- RbKNa2I4 in P2/m: r2SCAN + spin-orbit coupling spin splitting ΔE<sub>VB</sub> 0.00 meV, linear spin-splitting coefficient for holes 0.00 eV Å, spin-splitting energy ΔE (CB) 0.00 meV, CB spin-splitting coefficient α 0.00 eV Å
- monoclinic C<sub>15</sub>H<sub>13</sub>ClN<sub>2</sub>O in No. 4: r2SCAN + spin-orbit coupling spin splitting ΔE<sub>VB</sub> 1 meV, spin-splitting energy ΔE (CB) 0.00 meV
- C10H8Cl2Fe in C2/c: r2SCAN + spin-orbit coupling spin splitting ΔE<sub>VB</sub> 0.00 meV, linear spin-splitting coefficient for holes 0.00 eV Å, spin-splitting energy ΔE (CB) 0.00 meV, CB spin-splitting coefficient α 0.00 eV Å
- monoclinic RbTh<sub>2</sub>(PO<sub>4</sub>)<sub>3</sub> in No. 15: r2SCAN + spin-orbit coupling spin splitting ΔE<sub>VB</sub> 0.00 meV, linear spin-splitting coefficient for holes 0.00 eV Å, spin-splitting energy ΔE (CB) 0.00 meV, CB spin-splitting coefficient α 0.00 eV Å
- rhombohedral K<sub>2</sub>SiTe<sub>3</sub>O<sub>12</sub> in No. 166: r2SCAN + spin-orbit coupling spin splitting ΔE<sub>VB</sub> 0.00 meV, linear spin-splitting coefficient for holes 0.00 eV Å, spin-splitting energy ΔE (CB) 0.00 meV, CB spin-splitting coefficient α 0.00 eV Å
- monoclinic C<sub>11</sub>H<sub>21</sub>N<sub>3</sub> in No. 9: r2SCAN + spin-orbit coupling spin splitting ΔE<sub>VB</sub> 0.00 meV, spin-splitting energy ΔE (CB) 0.00 meV
- triclinic Rb<sub>2</sub>Bi(ClO<sub>4</sub>)<sub>5</sub> in No. 2: r2SCAN + spin-orbit coupling spin splitting ΔE<sub>VB</sub> 0.00 meV, linear spin-splitting coefficient for holes 0.00 eV Å, spin-splitting energy ΔE (CB) 0.00 meV, CB spin-splitting coefficient α 0.00 eV Å
- orthorhombic Cs<sub>2</sub>LiVO<sub>4</sub> in No. 36: r2SCAN + spin-orbit coupling spin splitting ΔE<sub>VB</sub> 3 meV, spin-splitting energy ΔE (CB) 0.00 meV
- orthorhombic RbAu<sub>2</sub>PS<sub>4</sub> in No. 23: r2SCAN + spin-orbit coupling spin splitting ΔE<sub>VB</sub> 36 meV, linear spin-splitting coefficient for holes 0.27 eV Å, spin-splitting energy ΔE (CB) 76 meV
- C7H9N in Fdd2: r2SCAN + spin-orbit coupling spin splitting ΔE<sub>VB</sub> 0.00 meV, spin-splitting energy ΔE (CB) 0.00 meV
- monoclinic KNaMoO<sub>4</sub> in No. 11: r2SCAN + spin-orbit coupling spin splitting ΔE<sub>VB</sub> 0.00 meV, linear spin-splitting coefficient for holes 0.00 eV Å, spin-splitting energy ΔE (CB) 0.00 meV, CB spin-splitting coefficient α 0.00 eV Å
- triclinic strontium pyrovanadate (Sr<sub>2</sub>V<sub>2</sub>O<sub>7</sub>) in No. 2: r2SCAN + spin-orbit coupling spin splitting ΔE<sub>VB</sub> 0.00 meV, linear spin-splitting coefficient for holes 0.00 eV Å, spin-splitting energy ΔE (CB) 0.00 meV, CB spin-splitting coefficient α 0.00 eV Å